{"compound": "monoclinic SrRhZn11", "space_group": "C2/m", "method": "r2SCAN", "electron occupation of the 4d subshell per rhodium atom": 8.9, "normalized first moment of the occupied Rh 4d projected density of states about E_F [eV]": -2.54, "electron occupation of the 3d subshell per zinc atom": 10, "normalized first moment of the occupied Zn 3d projected density of states about E_F [eV]": -7.64}
{"compound": "orthorhombic CaAu2Zn", "space_group": "Pnma", "method": "r2SCAN", "electron occupation of the 5d subshell per gold atom": 9.8, "normalized first moment of the occupied Au 5d projected density of states about E_F [eV]": -4.82, "electron occupation of the 3d subshell per zinc atom": 10, "normalized first moment of the occupied Zn 3d projected density of states about E_F [eV]": -7.64}
{"compound": "TlSbBr6", "space_group": "C2/c", "method": "r2SCAN+rVV10", "electron occupation of the 6s subshell per thallium atom": 2.0, "normalized first moment of the occupied Tl 6s projected density of states about the VBM [eV]": -2.95, "electron occupation of the 6p subshell per thallium atom": 0.8, "electron occupation of the 5s subshell per antimony atom": 1.4, "normalized first moment of the occupied Sb 5s projected density of states about the VBM [eV]": -9.83, "electron occupation of the 5p subshell per antimony atom": 2.4}
{"compound": "monoclinic PdPt2Bi4", "space_group": "C2/m", "method": "r2SCAN+rVV10", "electron occupation of the 4d subshell per palladium atom": 9.3, "normalized first moment of the occupied Pd 4d projected density of states about E_F [eV]": -3.30, "electron occupation of the 5d subshell per platinum atom": 9.0, "normalized first moment of the occupied Pt 5d projected density of states about E_F [eV]": -3.49, "electron occupation of the 6s subshell per bismuth atom": 1.8, "normalized first moment of the occupied Bi 6s projected density of states about E_F [eV]": -11.09}
{"compound": "Ba8As5S", "space_group": "I-4", "method": "r2SCAN+rVV10", "electron occupation of the 3p subshell per sulfur atom": 5.4, "normalized first moment of the occupied S 3p projected density of states about E_F [eV]": -2.36}
{"compound": "TbMo6Se8 Chevrel phase", "method": "r2SCAN", "electron occupation of the 5d subshell per terbium atom": 1.8, "electron occupation of the 4d subshell per molybdenum atom": 5.2, "normalized first moment of the occupied Mo 4d projected density of states about E_F [eV]": -2.46, "electron occupation of the 4p subshell per selenium atom": 4.4, "normalized first moment of the occupied Se 4p projected density of states about E_F [eV]": -3.58}
{"compound": "monoclinic C9H6Cl2N2S", "space_group": "P21/c", "method": "r2SCAN+rVV10", "electron occupation of the 2p subshell per carbon atom": 2.7, "normalized first moment of the occupied C 2p projected density of states about the VBM [eV]": -5.77, "electron occupation of the 1s subshell per hydrogen atom": 0.6, "normalized first moment of the occupied H 1s projected density of states about the VBM [eV]": -7.08, "electron occupation of the 2p subshell per nitrogen atom": 3.7, "normalized first moment of the occupied N 2p projected density of states about the VBM [eV]": -5.37}
{"compound": "orthorhombic La5IrAu2", "space_group": "Pbam", "method": "r2SCAN", "electron occupation of the 5d subshell per gold atom": 9.5, "normalized first moment of the occupied Au 5d projected density of states about E_F [eV]": -4.94}
{"compound": "monoclinic Ag2Au3In2", "space_group": "C2/m", "method": "r2SCAN", "electron occupation of the 4d subshell per silver atom": 9.8, "normalized first moment of the occupied Ag 4d projected density of states about E_F [eV]": -5.12, "electron occupation of the 5d subshell per gold atom": 9.7, "normalized first moment of the occupied Au 5d projected density of states about E_F [eV]": -4.78, "electron occupation of the 5s subshell per indium atom": 1.3, "normalized first moment of the occupied In 5s projected density of states about E_F [eV]": -6.00}
{"compound": "tetragonal NbVW4", "space_group": "P4/mmm", "method": "r2SCAN", "electron occupation of the 4d subshell per niobium atom": 4.3, "normalized first moment of the occupied Nb 4d projected density of states about E_F [eV]": -2.38, "electron occupation of the 3d subshell per vanadium atom": 3.9, "normalized first moment of the occupied V 3d projected density of states about E_F [eV]": -1.68, "electron occupation of the 5d subshell per tungsten atom": 5.0, "normalized first moment of the occupied W 5d projected density of states about E_F [eV]": -2.47}
{"compound": "orthorhombic LaNiGe2", "space_group": "Cmmm", "method": "r2SCAN", "electron occupation of the 4s subshell per germanium atom": 1.4, "normalized first moment of the occupied Ge 4s projected density of states about E_F [eV]": -8.90, "electron occupation of the 4p subshell per germanium atom": 2.8, "normalized first moment of the occupied Ge 4p projected density of states about E_F [eV]": -3.16}
{"compound": "rhombohedral La2PtAl6Ge4", "space_group": "R-3m", "method": "r2SCAN", "electron occupation of the 5d subshell per lanthanum atom": 2.1, "normalized first moment of the occupied La 5d projected density of states about E_F [eV]": -2.83, "electron occupation of the 4f subshell per lanthanum atom": 0.2, "normalized first moment of the occupied La 4f projected density of states about E_F [eV]": -1.93, "electron occupation of the 5d subshell per platinum atom": 9.0, "normalized first moment of the occupied Pt 5d projected density of states about E_F [eV]": -4.74}
{"compound": "monoclinic ZnIn2Ga3", "space_group": "Cm", "method": "r2SCAN", "electron occupation of the 4s subshell per gallium atom": 1.2, "normalized first moment of the occupied Ga 4s projected density of states about E_F [eV]": -5.77, "electron occupation of the 4p subshell per gallium atom": 2.1, "normalized first moment of the occupied Ga 4p projected density of states about E_F [eV]": -3.76}
{"compound": "monoclinic LaRuGa2", "space_group": "P21/m", "method": "r2SCAN", "electron occupation of the 4s subshell per gallium atom": 1.0, "normalized first moment of the occupied Ga 4s projected density of states about E_F [eV]": -6.80, "electron occupation of the 4p subshell per gallium atom": 2.0, "normalized first moment of the occupied Ga 4p projected density of states about E_F [eV]": -2.96}
{"compound": "TlFe2PdCl8", "space_group": "C2/m", "method": "r2SCAN+U+rVV10", "electron occupation of the 6s subshell per thallium atom": 2.0, "normalized first moment of the occupied Tl 6s projected density of states about the VBM [eV]": -4.27, "electron occupation of the 6p subshell per thallium atom": 0.7, "electron occupation of the 3d subshell per iron atom": 5.9, "normalized first moment of the occupied Fe 3d projected density of states about the VBM [eV]": -6.64, "electron occupation of the 4d subshell per palladium atom": 9.0}
{"compound": "TaNiCuAl", "space_group": "F-43m", "method": "r2SCAN", "electron occupation of the 5d subshell per tantalum atom": 4.2, "normalized first moment of the occupied Ta 5d projected density of states about E_F [eV]": -3.40, "electron occupation of the 3d subshell per nickel atom": 8.8, "normalized first moment of the occupied Ni 3d projected density of states about E_F [eV]": -2.74, "electron occupation of the 3d subshell per copper atom": 9.6, "normalized first moment of the occupied Cu 3d projected density of states about E_F [eV]": -4.34}
{"compound": "monoclinic Ba3YGa2O8", "space_group": "C2/m", "method": "r2SCAN", "electron occupation of the 4p subshell per gallium atom": 0.8, "normalized first moment of the occupied Ga 4p projected density of states about the VBM [eV]": -2.52, "electron occupation of the 2p subshell per oxygen atom": 5.1, "normalized first moment of the occupied O 2p projected density of states about the VBM [eV]": -1.34}
{"compound": "Ag3Ga4", "space_group": "P-1", "method": "r2SCAN", "electron occupation of the 4d subshell per silver atom": 9.7, "normalized first moment of the occupied Ag 4d projected density of states about E_F [eV]": -5.39, "electron occupation of the 4s subshell per gallium atom": 1.3, "normalized first moment of the occupied Ga 4s projected density of states about E_F [eV]": -6.13, "electron occupation of the 4p subshell per gallium atom": 2.2, "normalized first moment of the occupied Ga 4p projected density of states about E_F [eV]": -3.85}
{"compound": "trigonal Rb3KHg2F9", "space_group": "P-3m1", "method": "r2SCAN", "electron occupation of the 4p subshell per rubidium atom": 6.0, "normalized first moment of the occupied Rb 4p projected density of states about E_F [eV]": -9.02, "electron occupation of the 3p subshell per potassium atom": 6.0, "normalized first moment of the occupied K 3p projected density of states about E_F [eV]": -10.35, "electron occupation of the 5d subshell per mercury atom": 9.7, "normalized first moment of the occupied Hg 5d projected density of states about E_F [eV]": -4.84}
{"compound": "orthorhombic La3AcO4Cl4", "space_group": "Pmm2", "method": "r2SCAN", "electron occupation of the 5f subshell per actinium atom": 0.4, "normalized first moment of the occupied Ac 5f projected density of states about the VBM [eV]": -1.29, "electron occupation of the 2p subshell per oxygen atom": 4.7, "normalized first moment of the occupied O 2p projected density of states about the VBM [eV]": -0.99, "electron occupation of the 3p subshell per chlorine atom": 5.4, "normalized first moment of the occupied Cl 3p projected density of states about the VBM [eV]": -1.86}
{"compound": "Ca7Ag3N2", "space_group": "Cmmm", "method": "r2SCAN", "electron occupation of the 4d subshell per silver atom": 9.9, "normalized first moment of the occupied Ag 4d projected density of states about E_F [eV]": -4.78, "electron occupation of the 2p subshell per nitrogen atom": 4.9, "normalized first moment of the occupied N 2p projected density of states about E_F [eV]": -2.32}
{"compound": "orthorhombic AgNiSnS4", "space_group": "Imma", "method": "r2SCAN", "electron occupation of the 4d subshell per silver atom": 9.7, "normalized first moment of the occupied Ag 4d projected density of states about E_F [eV]": -3.72, "electron occupation of the 3d subshell per nickel atom": 8.5, "normalized first moment of the occupied Ni 3d projected density of states about E_F [eV]": -2.74, "electron occupation of the 5s subshell per tin atom": 1.2, "normalized first moment of the occupied Sn 5s projected density of states about E_F [eV]": -8.41}
{"compound": "orthorhombic ordered Ba0.5Ca0.5Ga2", "space_group": "Imm2", "method": "r2SCAN", "electron occupation of the 5p subshell per barium atom": 5.9, "normalized first moment of the occupied Ba 5p projected density of states about E_F [eV]": -13.91, "electron occupation of the 4s subshell per gallium atom": 1.2, "normalized first moment of the occupied Ga 4s projected density of states about E_F [eV]": -6.51, "electron occupation of the 4p subshell per gallium atom": 2.5, "normalized first moment of the occupied Ga 4p projected density of states about E_F [eV]": -2.81}
{"compound": "tetragonal Y2Pd3GaSn4", "space_group": "P-4m2", "method": "r2SCAN", "electron occupation of the 4p subshell per gallium atom": 2.2, "normalized first moment of the occupied Ga 4p projected density of states about E_F [eV]": -4.06, "electron occupation of the 5s subshell per tin atom": 1.3, "normalized first moment of the occupied Sn 5s projected density of states about E_F [eV]": -8.11, "electron occupation of the 5p subshell per tin atom": 2.8, "normalized first moment of the occupied Sn 5p projected density of states about E_F [eV]": -3.42}